r²SCAN+U gives Na2CuMgF6 (space group P21/c) a Cu quadrupolar coupling constant C$_Q$ (absolute value) of 161 MHz, a highest Cu NQR frequency of 80.5 MHz, an electric field gradient (EFG) V$_{zz}$ at magnesium nuclei of 0.88 ×10²¹ V/m², a Mg-site field-gradient asymmetry parameter of 0.15, a Mg quadrupolar coupling constant C$_Q$ (absolute value) of 4.25 MHz and a highest Mg NQR frequency of 1.27 MHz. HSE06 gives GaInCs$_2$Te$_4$ (space group I$\bar{4}$2m, no. 121) a calculated E$_g$ of 1.80 eV. r²SCAN + spin-orbit coupling predicts that CoMnAs (space group Pnma, no. 62) has a m$_{orb}$(Co) for M ∥ b of 0.032 μB. r2SCAN gives RhV (space group Cmmm, no. 65) a per-atom electron population of the occupied V(3d) states of 3.8, a centroid of the occupied V 3d PDOS (E$_F$ = 0) of -2.28 eV, a per-atom electron population of the occupied Rh(4d) states of 8.2 and a centroid of the occupied Rh 4d PDOS (E$_F$ = 0) of -3.53 eV. r2SCAN predicts that La4P3Se (space group Cmmm) has a calculated E$_g$ of 0.00 eV. LAK predicts that FeAlSn (space group I4mm) (+1.5% biaxial strain in the (001) plane) has an electronic density of states near the Fermi level (within about 0.2 eV) of 0.521 states/eV per atom, an average Fermi velocity of 6.132 10⁵ m/s, a degree of spin polarisation around E$_F$ of -23.18 % and a maximum atom-resolved spin moment of 2.699 μB. r2SCAN predicts that LiTiVO5 (space group C2/c) has an electric field gradient (EFG) V$_{zz}$ at lithium nuclei of 0.22 ×10²¹ V/m², a Li-site field-gradient asymmetry parameter of 0.26, a Li quadrupolar coupling constant C$_Q$ (absolute value) of 0.211 MHz, a highest Li NQR frequency of 0.107 MHz, an electric field gradient (EFG) V$_{zz}$ at titanium nuclei of -8.70 ×10²¹ V/m² and a Ti-site field-gradient asymmetry parameter of 0.36. r2SCAN gives Zn$_2$Mn (space group P6/mmm, no. 191) a Zn–Zn nearest-neighbor distance of 2.44 Å and a Mn–Mn nearest-neighbor distance of 2.77 Å. r²SCAN+U predicts that Cs$_2$GeVF$_6$ (space group Fm$\bar{3}$m, no. 225) has a formation energy of -2.74 eV per atom. r²SCAN+U predicts that Mn$_2$Ba$_2$F$_{11}$ (space group P3$_2$, no. 145) has an effective mass of electrons of 7.30 m0. SG4 gives a (0 0 1) slab of BaTeS$_3$ (space group Pnma, no. 62) (11.0 Å thick) a calculated direct gap E$_g$,dir of 2.080 eV. r2SCAN gives rambergite (MnS) a maximum spin moment within an atomic sphere of 4.14 μB and an energy of the lowest competing magnetic order relative to the lowest altermagnetic order of -50 meV per magnetic atom. When MnS (P63mc) is measured, the ordered moment is 5 μB (wurtzite, for Mn).